Task: estimate the DFT (r2SCAN) result for MnFeNiSn (#216) (remark: metallic, and in good metals electrons carry most of the heat).
Answer: Pugh ratio (K/G) 2.03, longitudinal sound velocity 5.23 km/s, transverse acoustic velocity 2.85 km/s, mean sound speed 3.18 km/s, Debye characteristic temperature 395 K and lower limit of lattice thermal conductivity 1.1 W/(m·K)

Task: estimate the DFT (r2SCAN) result for MgNiPdAl (#216) (remark: metallic, and in good metals electrons carry most of the heat).
Answer: Pugh ratio (K/G) 2.83, longitudinal sound velocity 5.52 km/s, transverse acoustic velocity 2.71 km/s, mean sound speed 3.04 km/s, Debye characteristic temperature 378 K and lower limit of lattice thermal conductivity 1.1 W/(m·K)

Q: What does r²SCAN+rVV10 give for Ag2MnInSe4 (I-4) (remark: metallic, and in good metals electrons carry most of the heat)?
A: The Pugh ratio (K/G) is 6.92, the longitudinal sound velocity is 3.43 km/s, the transverse acoustic velocity is 1.19 km/s, the mean sound speed is 1.36 km/s, the Debye characteristic temperature is 136 K and the lower limit of lattice thermal conductivity is 0.37 W/(m·K).

Task: estimate the DFT (r2SCAN) result for CuSnVS4 (#74).
Answer: Pugh ratio (K/G) 2.05, longitudinal sound velocity 5.62 km/s, transverse acoustic velocity 3.05 km/s, mean sound speed 3.41 km/s, Debye characteristic temperature 380 K and lower limit of lattice thermal conductivity 0.91 W/(m·K)